First-principles data

## orthorhombic ordered ScCu2Al2.5Ga0.5 (Cmmm)
DFT (PBEsol) results
vL (polycrystal): 6.520 km/s
S-wave velocity of the polycrystalline material: 3.902 km/s
Debye temperature ΘD from the average sound velocity: 517.2 K

## rhombohedral Cs3Ga3Sb2AsH3 (R3)
DFT (PBEsol) results
shear modulus (VRH average): 18.27 GPa
VRH-averaged elastic modulus E: 45.35 GPa
ω_max(Γ) of the simulation cell: 1592 cm⁻¹
mixing enthalpy with respect to P3m1 CsGaSbH and P3m1 CsGaAsH: 0.252 meV/atom
Poisson's ratio (Hill): 0.241
vL (polycrystal): 3.297 km/s

## In2Al2NSb3 (Pmm2)
DFT (PBEsol) results
DOS near EF (about ±0.4 eV): 0.214 states/eV per atom
shear modulus (VRH average): 21.87 GPa
VRH-averaged elastic modulus E: 58.09 GPa
Poisson's ratio (Hill): 0.328
vL (polycrystal): 3.963 km/s
S-wave velocity of the polycrystalline material: 2.006 km/s

## MnPd7 (Cmmm)
DFT (r2SCAN) results
V/N: 14.9 Å³ per atom

## monoclinic PtSnSe4 (C2/m), at T = 600 K
r2SCAN+rVV10 results
κph: 7.7 W/m·K
isotope-pure lattice thermal conductivity (LTC): 7.8 W/m·K
κ_lat (grain size 100 nm): 4.9 W/m·K
phonon thermal diffusivity Dph: 4.5 mm²/s
isochoric heat capacity per unit volume: 1.72 MJ/(m³ K)
heat-capacity-weighted anharmonic phonon linewidth as a percentage of frequency: 1.4

## tetragonal Hf2Ir2BiSb (P-4m2)
r2SCAN+rVV10 results
calculated band gap: 0.55 eV

## InGa2AlSe6 (C2/c)
r2SCAN+rVV10 results
average QTAIM charge of In: 1.28 e
average QTAIM charge of Ga: 1.11 e
average QTAIM charge of Al: 2.20 e
average QTAIM charge of Se: -0.95 e

## monoclinic ordered Hf0.25Ti0.25Zr0.5S1.5Se0.5 (Cm)
optPBE-vdW results
reciprocal of the direction-averaged inverse hole effective mass: 0.296 m_0

## monoclinic ZnMnAl4Se8 (C2)
DFT (r2SCAN) results
⟨μ_spin(Mn)⟩ including induced moments: 5 μ_B

## hexagonal Eu7Au3 (P6_3mc)
DFT (r2SCAN) results
number of electrons in occupied 5d states per Eu atom: 1.5
europium 5d band centre (filled states only, Fermi level at zero): -1.77 eV
number of electrons in occupied 4f states per Eu atom: 6.9
europium 4f band centre (filled states only, Fermi level at zero): -0.56 eV
number of electrons in occupied 5d states per Au atom: 9.6
gold 5d band centre (filled states only, Fermi level at zero): -4.95 eV

## rhombohedral ZnPdF6(10-11) surface (R-3), top layer a half layer of Zn, then F
DFT (r2SCAN) results
height of occupied surface states above the valence-band maximum (VBM): 0.88 eV
half the trace of the surface stress tensor (tensile positive): -1.1 N/m

## trigonal Nb2VSe2S4 (P3m1)
r2SCAN+rVV10 results
average QTAIM charge of Nb: 1.73 e
average QTAIM charge of V: 1.36 e
average QTAIM charge of Se: -0.67 e
average QTAIM charge of S: -0.87 e